BaNi2(AsO4)2 in R-3 by r²SCAN+DMFT at 600 K with no U on the anions → DMFT absorption coefficient at 633 nm 0.0 per μm, 633 nm optical reflectivity within DMFT 10 %